DFT results

Au$_{3}$Cd$_{4}$ (space group I4/mmm, No. 139) by HSE12s -> cell volume (14 atoms) 274.3 Å³
Er$_{5}$Au$_{2}$Bi (space group I4/mcm, No. 140) by r2SCAN+rVV10 -> conventional cell volume 817.3 Å³, number of atoms in the cell 32, volume per atom 25.54 Å³
TiV$_{3}$O$_{8}$ (space group Cmmm, No. 65) by SevenNet-l3i5 (machine-learned potential) -> conventional cell volume 249.5 Å³, number of atoms in the cell 24
Rb$_{2}$Li$_{4}$UO$_{6}$ (space group P-3m1, No. 164) by PBEsol -> unit cell volume 179.9 Å³, number of atoms in the cell 13, volume per atom 13.84 Å³